α-quartz SiO2 in P3221, As on Si's site next to a vacancy of Si by DFT (r2SCAN) (remark: As_Si–v_Si(-5) can rearrange into a lower defect; the host may rearrange around As_Si–v_Si(-5); As_Si–v_Si(-5) may not be converged) -> metastable transition level above valence band (-4/-5) 5.76 eV
zinc-blende GaP in F-43m, vacancy of Ga next to a vacancy of P by DFT (r2SCAN) -> metastable transition level above valence band (0/-1) 0.76 eV, metastable transition level above valence band (-1/-2) 0.62 eV
wurtzite GaN, Be_Ga-Li_Ga complex by hybrid DFT (HSE06) (remark: the host may rearrange around Be_Ga–Li_Ga(0)) -> metastable transition level above valence band (0/-1) 1.20 eV, metastable transition level below conduction band (0/-1) 2.00 eV
β-Ga2O3, S_O-O_i complex by hybrid DFT (HSE06) (remark: S_O–O_i(+2) has rearranged away from the named sites) -> metastable transition level above valence band (+2/+1) 2.50 eV, metastable transition level below conduction band (+2/+1) 1.69 eV
monoclinic O2Zr in P2_1/c, Ga_Zr-N_O complex by hybrid DFT (HSE06) -> metastable transition level above valence band (-1/-2) 2.07 eV, metastable transition level below conduction band (-1/-2) 3.14 eV
monoclinic HfO2, Ti_Hf-N_i complex by DFT (r2SCAN) (remark: Ti_Hf–N_i can rearrange into a lower defect) -> metastable transition level above valence band (+4/+3) -0.51 eV, metastable transition level above valence band (+1/0) 1.95 eV, metastable transition level above valence band (0/-1) 1.79 eV, metastable transition level above valence band (-1/-2) 3.39 eV
zinc-blende GaAs in F-43m, As on Ga's site next to Ga on As's site by hybrid DFT (HSE06) -> metastable transition level above valence band (-1/-2) 0.85 eV, metastable transition level below conduction band (-1/-2) 0.50 eV
ordered Hf0.5Zr0.5O2 in Pc, Sc_Hf-H_i complex, atomically ordered alloy by DFT (r2SCAN) -> metastable transition level above valence band (0/-1) 4.56 eV, metastable transition level above valence band (-1/-2) 2.24 eV
MgO in Fm-3m, Al on Mg's site next to B on Mg's site by DFT (r2SCAN) (remark: Al_Mg–B_Mg can rearrange into a lower defect) -> metastable transition level above valence band (+1/0) 5.17 eV
GaInO4Zn in P2/m, N_O-H_i complex, atomically ordered alloy by DFT (r2SCAN) (remark: N_O–H_i(+5) may not be converged) -> metastable transition level above valence band (+5/+4) -0.13 eV
alpha-OSn, Vac_O-Vac_O complex by hybrid DFT (HSE06) -> metastable transition level above valence band (+2/+1) 0.27 eV, metastable transition level below conduction band (+2/+1) 0.34 eV, metastable transition level above valence band (+1/0) 0.24 eV, metastable transition level below conduction band (+1/0) 0.37 eV
wurtzite OZn, Na_Zn-S_O complex by DFT (r2SCAN) -> metastable transition level above valence band (+4/+3) -0.64 eV, metastable transition level above valence band (+3/+2) 0.04 eV, metastable transition level above valence band (+2/+1) -0.40 eV